Simulation summary

Compound & Space group & Functional & Result \\
\hline
Pb$_3$CdS$_4$ & R$\bar{3}$m & PBE & conventional cell volume (hexagonal axes) 619.0 Å³; number of formula units Z 3; volume per atom 25.79 Å³ \\
rhombohedral Th2Fe7 & R-3m & r²SCAN & conventional cell volume (hexagonal axes) 863.5 Å³; number of atoms in the cell 54 \\
BaCuFeO3 & P4/nmm & r2SCAN+U & conventional cell volume 170.0 Å³; number of formula units Z 2; volume per atom 14.17 Å³ \\
ScIn$_2$N$_3$ & Cmc2$_1$ & PET-OMat-S+D3(BJ) (machine-learned potential) & conventional cell volume 365.9 Å³; number of atoms in the cell 24; volume per atom 15.24 Å³ \\
Al4ZrCN4 & R3m & r²SCAN & conventional cell volume (hexagonal axes) 335.4 Å³; number of atoms in the cell 30; volume per atom 11.18 Å³ \\
LaYNi$_2$ & Pmc2$_1$ & r²SCAN & conventional cell volume 169.8 Å³; number of formula units Z 2 \\
PbSiO$_3$ & P2$_1$2$_1$2$_1$ & PBE & conventional cell volume (20 atoms) 333.2 Å³ \\
VB4 & Pnnm & r²SCAN & conventional cell volume 78.20 Å³; number of formula units Z 2 \\